Compound, Symmetry, Theory, Main component Vzz of the EFG tensor at Ca [×10²¹ V/m²], Quadrupole asymmetry parameter for calcium, Absolute value of eQV_zz/h at the calcium nucleus [MHz], Highest NQR transition frequency for Ca [MHz], Main component Vzz of the EFG tensor at La [×10²¹ V/m²], Quadrupole asymmetry parameter for lanthanum
CaLaIr2Ga, Imm2, DFT (r2SCAN), -3.35, 0.53, 3.30, 0.688, -12.8, 0.49